Simulation summary

At the DFT-HSE06 level, SbSi6N7 [P31c] shows a unit cell volume (Z = 2) of 321.7 Å³.

According to DFT-HSE06, Cu2ZnSiS2Te2 [C2] has a unit cell volume (Z = 2) of 355.9 Å³.

At the r2SCAN+rVV10 level, CaMn2Sb2 [P-3m1] shows a unit cell volume of 129.8 Å³, a number of formula units Z of 1 and a volume per atom of 25.97 Å³.

At the r2SCAN+rVV10 level, Te [R-3m] shows a unit cell volume (hexagonal axes, 3 atoms) of 95.67 Å³.

At the DFT-r2SCAN level, SrCaPb4O10 [P1] shows a unit cell volume (16 atoms) of 243.2 Å³.

According to DFT-r2SCAN, Sc3AlB [Pm-3m] has a unit cell volume of 100.2 Å³ and a number of atoms in the cell of 5.

At the DFT-PBE level, HfZr3S8 [R-3m] shows a unit cell volume (hexagonal axes) of 733.0 Å³, a number of formula units Z of 3 and a volume per atom of 20.36 Å³.

At the DFT-PBEsol level, NaPoSe2 [I41/amd] shows a unit cell volume (Z = 4) of 424.2 Å³ and a volume per atom of 26.51 Å³.

According to DFT-PBEsol, Sr4FePtO8 [Cmmm] has a unit cell volume of 373.5 Å³ and a number of atoms in the cell of 28.

According to DFT-r2SCAN, Bi7Ir3O18 [Cm] has a unit cell volume of 1562 Å³, a number of atoms in the cell of 112 and a volume per atom of 13.95 Å³.

At the r2SCAN+rVV10 level, kesterite-type Cu2ZnSiTe4 shows a unit cell volume of 419.4 Å³ and a number of formula units Z of 2.

At the DFT-r2SCAN level, LaBiAl2O6 [Pmc21] shows a unit cell volume of 219.8 Å³, a number of formula units Z of 2 and a volume per atom of 10.99 Å³.

At the DFT-r2SCAN level, fergusonite YNbO4 [C2/c] shows a unit cell volume of 295.4 Å³ and a number of formula units Z of 4.

At the DFT-PBEsol level, Au3Sb2 [Ibam] shows a unit cell volume of 439.5 Å³ and a number of atoms in the cell of 20.

According to r2SCAN+rVV10, RbSrI2Br [P4/mmm] has a unit cell volume (5 atoms) of 238.2 Å³ and a volume per atom of 47.65 Å³.

According to DFT-HSE06, TaWB [Cmcm] has a unit cell volume (Z = 4) of 153.0 Å³ and a volume per atom of 12.75 Å³.